Compound & Space group & Theory & Remark & Mean altermagnetic splitting in HSE06 [eV] \\
\hline
MnS & P6$_3$/mmc & a study of an altermagnet's splitting in HSE06 (with r2SCAN+rVV10's k-mesh correction) & - & 0.269 \\
CoVSiO5 & Cc & a study of an altermagnet's splitting in HSE06 (with r2SCAN+U's k-mesh correction) & - & 0.065 \\
BaMn2O3 & Immm & a test of r2SCAN's magnetic order (no splitting calculated) & - & 0.000 \\
LiPd2F6 & P42nm & a study of an altermagnet's splitting in HSE06 (with r2SCAN's k-mesh correction) & from a coarse k-mesh & 0.036 \\
MnTeO$_3$ & Pnma & a study of an altermagnet's splitting in HSE06 (with r2SCAN+U's k-mesh correction) & - & 0.025 \\
MnFe$_2$O$_2$F$_4$ & Pbcn & a study of an altermagnet's splitting in HSE06 (with r2SCAN+U+rVV10's k-mesh correction) & from a coarse k-mesh & 0.002 \\
FeCl$_2$ & Pnnm & a study of an altermagnet's splitting in HSE06 (with r2SCAN+U+rVV10's k-mesh correction) & from a coarse k-mesh & 0.042 \\
Ni$_2$(BO$_3$)F & Pna2$_1$ & a study of an altermagnet's splitting in HSE06 (with r2SCAN+U's k-mesh correction) & from a coarse k-mesh & 0.009 \\
YbCrO$_3$ & Pnma & a study of an altermagnet's splitting in HSE06 (with r2SCAN's k-mesh correction) & - & 0.016 \\
Co(SO4)F & C2/c & a test of r2SCAN+U's magnetic order (no splitting calculated) & - & 0.000 \\
CsNb$_4$Cl$_{11}$ & Pmma & a test of r2SCAN+rVV10's magnetic order (no splitting calculated) & - & 0.000 \\
Ba$_7$Ir$_6$O$_{19}$ & C2/m & a test of r2SCAN's magnetic order (no splitting calculated) & - & 0.000 \\
Bi$_2$CuO$_4$ & Pnnm & a test of r2SCAN's magnetic order (no splitting calculated) & - & 0.000 \\
Fe$_2$Ag$_2$TeSe$_3$ & C2, #5 & a study of an altermagnet's splitting in HSE06 (with r2SCAN's k-mesh correction) & from a coarse k-mesh & 0.095 \\
NiH$_2$F$_4$ & Fdd2 & a study of an altermagnet's splitting in HSE06 (with r2SCAN's k-mesh correction) & from a coarse k-mesh & 0.023 \\
Fe$_2$S$_3$ & Cc & a test of r2SCAN's magnetic order (no splitting calculated) & - & 0.000 \\